DFT results

[r2SCAN meta-GGA] Cu3MgSc4 in Pmmm: reflectivity for light of wavelength 450 nm = 40 %, reflectivity for light of wavelength 550 nm = 44 %, reflectivity for light of wavelength 633 nm = 48 %, reflectivity for light of wavelength 650 nm = 48 %
[HSE06 hybrid DFT] Sc2MnAuC in P4/mmm (remark: not the ground state): incompressibility = 114 GPa
[r²SCAN+rVV10] Y4GeTe4 in C2/m (remark: without LO-TO splitting): ω_max(Γ) = 195 1/cm
[r²SCAN+U] MgO20Ti11 in Cm: elastic constant C46 = -7.1 GPa